DFT results

DFT (PBEsol) run on Sc4SnSiS2 in I-4m2 finished: unit cell volume = 314.9 Å³, number of atoms in the cell = 16, volume per atom = 19.68 Å³
DFT (PBEsol) run on ZnSnS2 in R-3m finished: cell volume V (hexagonal axes, 12 atoms) = 235.1 Å³
r²SCANh run on Ca7GeMo8O32 in P1 finished: conventional cell volume (Z = 1) = 622.1 Å³
r²SCAN+rVV10 run on CdZn3Sb2N6 in P21 finished: cell volume V (24 atoms) = 322.6 Å³, volume per atom = 13.44 Å³
r²SCAN+rVV10 run on BiSb3Te3S3 in Cm finished: unit cell volume (20 atoms) = 595.2 Å³, volume per atom = 29.76 Å³
MACE-MPA-0 (machine-learned potential) run on Si2GeO6 in C222 finished: cell volume = 267.0 Å³, number of atoms in the cell = 18
r2SCAN meta-GGA run on Y2Ni3Ir in R-3m finished: cell volume V (hexagonal axes) = 283.7 Å³, number of atoms in the cell = 18, volume per atom = 15.76 Å³
MACE-MPA-0 (machine-learned potential) run on AlGaV2O8 in Cm finished: unit cell volume = 276.7 Å³, number of atoms in the cell = 24
EAM (force field) run on Ta5Au in Cmmm (remark: doubtful: it relaxed to a cell whose proportions differ from the given one's by over 8%) finished: unit-cell volume (12 atoms) = 219.7 Å³
DFT (PBEsol) run on Ta2CrTiMn2 in C2/m finished: cell volume (Z = 2) = 165.4 Å³
HSE12s run on Fe5WSi4 in P4/mmm finished: unit cell volume (10 atoms) = 103.4 Å³
r²SCAN+U run on CaCuO2 in I4_1/amd finished: volume of the conventional unit cell (32 atoms) = 362.9 Å³, volume per atom = 11.34 Å³
r2SCAN meta-GGA run on MgAl2SiO6 in Pnma finished: unit-cell volume = 738.4 Å³, number of atoms in the cell = 80
DFT (PBE) run on SrPbSn2O6 in Amm2 finished: unit cell volume = 279.4 Å³, number of atoms in the cell = 20, volume per atom = 13.97 Å³
SevenNet-0 (machine-learned potential) run on Lu4NiCd in F-43m finished: cell volume V = 2314 Å³, number of formula units Z = 16
SOGGA run on BaSr2LaO4 in Cm finished: unit cell volume (Z = 2) = 279.3 Å³